Calculated properties

Compound; Method; Interface energy [J/m²]
NbIr contact on α-Ga2O3(11-20); DFT (r2SCAN); -1.75